[DFT-PBE] V-Fe-Ni compound V6FeNi (No. 200): volume of the unit cell (8 atoms) = 101.0 Å³
[DFT-HSE06] HfCuGe (P63/mmc): volume of the unit cell (6 atoms) = 96.10 Å³, volume per atom = 16.02 Å³
[B3LYP] calcium tin ruthenium oxide (Ca15Sn16RuO48) (No. 146): unit cell volume (hexagonal axes, 240 atoms) = 3283 Å³
[MS-PBEl] Na-Pd compound NaPd2 (No. 227): unit cell volume = 426.7 Å³, number of atoms in the cell = 24
[DFT (LDA)] platinum gold boride (PtAuB2) (No. 22): unit cell volume (16 atoms) = 217.5 Å³, volume per atom = 13.60 Å³
[DFT-r2SCAN] Mo3WP6Sb2 (No. 8): unit cell volume = 394.2 Å³, number of atoms in the cell = 24
[r2SCAN+D4] NH4Se2Br3 (No. 2): volume of the unit cell (Z = 2) = 411.6 Å³, volume per atom = 20.58 Å³
[DFT-r2SCAN] cesium zinc fluoride (Cs2Zn3F8) (No. 12): unit cell volume (26 atoms) = 456.3 Å³